Computed values

Sn3Pb3Ge6Si8 (space group Pm) | PET-MAD-S 1.6 (machine-learned potential) | volume of the conventional unit cell 522.2 Å³ | number of atoms in the cell 20
LiLuNiSn (space group F-43m) | PBEsol | unit-cell volume (Z = 4) 259.5 Å³
MgNiGa2 (space group Cmcm) | r2SCAN | unit cell volume 243.8 Å³ | number of formula units Z 4 | volume per atom 15.24 Å³
Ag2Te3 (space group Fdd2) | MACE-MPA-0 (machine-learned potential) | unit cell volume (40 atoms) 1278 Å³
alpha-cesium chloride (space group #221) | PBEsol | conventional cell volume 67.06 Å³ | number of formula units Z 1 | volume per atom 33.53 Å³
BaPt5Ge2 (space group Immm) | r2SCAN | unit cell volume 294.1 Å³ | number of formula units Z 2
Ag<sub>2</sub>Pd<sub>3</sub>O<sub>8</sub> (space group #8) | PBEsol | unit cell volume 319.0 Å³ | number of formula units Z 2
Eu<sub>2</sub>RhPdGa<sub>4</sub> (space group #38) | r2SCAN | volume of the conventional unit cell 321.4 Å³ | number of formula units Z 2
LaCuTeSe (space group P21/c) | r2SCAN+rVV10 | cell volume (Z = 4) 395.8 Å³
Y2Sc (space group Cmcm) | MACE-MPA-0 (machine-learned potential) | unit cell volume (12 atoms) 358.9 Å³ | volume per atom 29.91 Å³
Nb<sub>2</sub>AlN (space group #194) | r2SCAN | unit-cell volume (Z = 2) 111.5 Å³
Ba<sub>4</sub>PtP (space group #10) | r2SCAN+SOC | conventional cell volume (Z = 1) 292.9 Å³
Mn<sub>3</sub>O<sub>2</sub>(BO<sub>3</sub>) (space group #10) | r2SCAN+U | unit cell volume 185.8 Å³ | number of formula units Z 2
Cu<sub>3</sub>TeS<sub>3</sub>Br (space group #160) | r2SCAN+rVV10 | volume of the unit cell (hexagonal axes, Z = 3) 485.8 Å³ | volume per atom 20.24 Å³
SrCu<sub>2</sub>O<sub>2</sub> (space group #141) | HSEsol | volume of the unit cell 284.4 Å³ | number of formula units Z 4
SrSe<sub>2</sub> (space group #15) | PBEsol | volume of the unit cell (Z = 4) 338.3 Å³
Ni<sub>2</sub>Zn (space group #10) | r2SCAN | unit cell volume (6 atoms) 67.14 Å³
Bi<sub>2</sub>InSb<sub>3</sub>Te<sub>9</sub> (space group #8) | PBE+D3(BJ) | unit-cell volume (30 atoms) 959.1 Å³
Mo<sub>3</sub>Rh (space group #187) | PET-OMat-S (machine-learned potential) | cell volume (Z = 1) 61.77 Å³ | volume per atom 15.44 Å³
InGa<sub>3</sub>Al<sub>2</sub>P<sub>2</sub>As<sub>4</sub> (space group #6) | PBEsol | volume of the unit cell (Z = 1) 272.9 Å³
ScInS<sub>3</sub> (space group #11) | LDA | cell volume 235.7 Å³ | number of atoms in the cell 10 | volume per atom 23.57 Å³
SrMg<sub>2</sub>ZnGa (space group #107) | SOGGA11 | conventional cell volume 265.4 Å³ | number of atoms in the cell 10
Rb4ThMo4O16 (space group C2/c) | r2SCAN | unit cell volume (100 atoms) 1792 Å³
H2TaSbS6 (space group R3) | PBE+D3(BJ) | unit cell volume (hexagonal axes, 30 atoms) 525.5 Å³
In<sub>2</sub>GaAlSb<sub>4</sub> (space group #25) | PBEsol+D3 | unit cell volume (8 atoms) 252.3 Å³
TaOBrCl<sub>2</sub> (space group #12) | r2SCAN+rVV10 | cell volume (20 atoms) 472.6 Å³
ScBi<sub>2</sub>GaO<sub>6</sub> (space group #146) | MACE-MPA-0 (machine-learned potential) | unit-cell volume (hexagonal axes, 30 atoms) 404.3 Å³
RaSc(BO<sub>3</sub>)F<sub>2</sub> (space group #190) | r2SCAN | unit-cell volume (Z = 2) 219.2 Å³
CeCO (space group C2/m) | r2SCAN | cell volume V (Z = 4) 178.1 Å³ | volume per atom 14.84 Å³
KScGeS<sub>4</sub> (space group #4) | r2SCAN+rVV10 | unit cell volume (14 atoms) 327.3 Å³
Ga<sub>5</sub>As<sub>2</sub>Sb<sub>3</sub> (space group #160) | PBEsol | volume of the unit cell (hexagonal axes) 790.2 Å³ | number of atoms in the cell 30 | volume per atom 26.34 Å³
Li2HgSnTe4 (space group I-42m, #121) | PBEsol | volume of the unit cell 510.5 Å³ | number of atoms in the cell 16 | volume per atom 31.91 Å³